Calculated properties

1. AgVTeO<sub>5</sub> [P2<sub>1</sub>/c, monoclinic]: r2SCAN high-frequency dielectric constant 4.85, frequency of the lowest-lying optical mode 40 cm⁻¹, max. Gamma-point phonon frequency (incl. LO/TO splitting) 939 cm⁻¹, highest principal index of refraction 2.27, largest principal component of the Born dynamical charge on vanadium 4.61 e
2. rock-salt BaSe: PBEsol calculated band gap 1.78 eV; vs experimental value: band gap = 3.42 eV (NaCl structure, 2 K, indirect, X-Gamma)